Simulation summary

When MnIr3 (space group I4/mmm) (spins 120° spiral) is calculated with r²SCAN, the electronic DOS in a window of about ±0.4 eV centered on the Fermi energy is 0.795 states/eV per atom and the largest atomic spin magnetic moment is 3.515 Bohr magnetons.

We ran r²SCAN on MgGa2Ge2 (space group P-3m1) and found that its bulk elastic modulus is 59 GPa.

We ran r²SCAN on Sc4Ga3Ge (space group Pmm2) and found that its cell volume per atom is 19.7 Å³ per atom.

We ran r²SCAN+rVV10 on La5S7 (space group C2/m) and found that its real part of the dielectric function at 633 nm is 5.6 and its absorptive part ε_2 of the complex permittivity for 633 nm light is 0.47.

We ran r²SCAN on Sc2Ag (space group Pnma) and found that its elastic constant C44 is 44.3 GPa, its elastic constant C55 is 14.2 GPa and its elastic constant C66 is 37.8 GPa.

We ran r²SCAN+rVV10 on YSb3Se6 (space group P21/m) and found that its mean atoms-in-molecules (AIM) basin volume for Y is 15.2 Å³, its mean atoms-in-molecules (AIM) basin volume for Sb is 25.1 Å³ and its mean atoms-in-molecules (AIM) basin volume for Se is 31.1 Å³.

When In6Sb3Te2Se (space group C2/m) is calculated with MACE-MPA-0 (machine-learned potential), the cell volume per atom is 28.8 Å³ per atom.

We ran r²SCAN on the (101) surface of YPtSi (space group Pnma) (ending in Y2PtSi over Pt) and found that its out-of-plane displacement of outer silicon atoms (positive away from the slab centre) is -0.13 Å, its out-of-plane displacement of outer platinum atoms (positive away from the slab centre) is -0.37 Å and its out-of-plane displacement of outer yttrium atoms (positive away from the slab centre) is -0.03 Å.

When Ti3VO8 (space group Immm) (+1.5% biaxial strain in the (100) plane, other dimensions held) is calculated with PBEsol, the magnetic moment is 0.08 μ_B/atom.

We ran r²SCAN on LaPd3Ga (space group Imma) and found that its interband part of Im ε(ω) at a photon energy of 0.5 eV is 71, its interband part of Im ε(ω) at a photon energy of 0.75 eV is 52, its interband part of Im ε(ω) at a photon energy of 1 eV is 30, its interband part of Im ε(ω) at a photon energy of 1.25 eV is 25, its interband part of Im ε(ω) at a photon energy of 1.5 eV is 22 and its interband part of Im ε(ω) at a photon energy of 2 eV is 19.

When LaYHgZn (space group F-43m) is calculated with PBEsol+SOC, the elastic stiffness c44 is 29.14 GPa, the Hill-averaged Poisson ratio is 0.356, the longitudinal acoustic velocity (polycrystalline average) is 3.307 km/s, the shear sound speed (polycrystalline) is 1.564 km/s and the θ_D^el is 178.8 K.

When Y4GeAs2Se (space group P2/m) is calculated with r²SCAN, the real part of the dielectric function at 633 nm is 7.5 and the absorptive part ε_2 of the complex permittivity for 633 nm light is 9.0.